Calculated properties

## monoclinic AgBr2Cl [Cm, no. 8]
r2SCAN+rVV10 results
formation energy per atom: -0.31 eV per atom

## Mg6HgO8 [Fm-3m]
r²SCAN results
formation energy per atom: -2.25 eV per atom

## tetragonal AgAl3Sr [I4mm, no. 107]
r²SCAN results
formation energy per atom: -0.30 eV per atom

## monoclinic Ni5Pt2 [C2/m, no. 12]
r²SCAN results
formation energy per atom: -0.08 eV per atom